orthorhombic Zr2Ni2Ga (Cmmm) by r2SCAN => unit-cell volume (Z = 2) 163.0 Å³
trigonal BaMnP2Se8 (P-3) by PBEsol => unit-cell volume (12 atoms) 282.2 Å³
orthorhombic GaTeI (Pnnm) by HSE06+D3 => unit-cell volume 392.8 Å³, number of formula units Z 4
tetragonal MgYSn2 (P4/mmm) by r²SCAN+SOC => unit-cell volume 98.55 Å³, number of atoms in the cell 4, volume per atom 24.64 Å³
tetragonal SrAgCuGe2 (I-4m2) by PET-OMAD-S (machine-learned potential) => unit-cell volume (10 atoms) 194.8 Å³
Hg4SeS3 (P-43m) by PBEsol => unit-cell volume (8 atoms) 210.3 Å³
hexagonal InGaBP3 (P63mc) by r²SCAN+rVV10 => unit-cell volume (12 atoms) 226.2 Å³
trigonal W3Rh2Pt (P3m1) by PBEsol => unit-cell volume 89.43 Å³, number of atoms in the cell 6
tetragonal SrZn2Ge2 (I4/mmm) by r2SCAN => unit-cell volume (10 atoms) 202.7 Å³
monoclinic Cs3RbHFBr2 (Pm) by r2SCAN => unit-cell volume 293.5 Å³, number of formula units Z 1, volume per atom 36.68 Å³
monoclinic Ga2Te2S3 (C2/m) by r²SCAN+rVV10 => unit-cell volume 360.3 Å³, number of atoms in the cell 14
orthorhombic Pb4SnTe5 (Immm) by PET-OMAD-S (machine-learned potential) => unit-cell volume (20 atoms) 659.5 Å³
ScHf3Zr6 (C2/m) by r2SCAN => unit-cell volume 922.4 Å³, number of formula units Z 4
orthorhombic Cs2O (Pnnm) by r²SCAN+D3(BJ)-ATM => unit-cell volume (Z = 2) 192.5 Å³
trigonal SrAgZn2Si2 (P-3m1) by PET-OMat-S (machine-learned potential) => unit-cell volume (Z = 1) 118.7 Å³
trigonal Rb4MnSeCl4 (P3m1) by r²SCAN+rVV10 => unit-cell volume (20 atoms) 645.2 Å³, volume per atom 32.26 Å³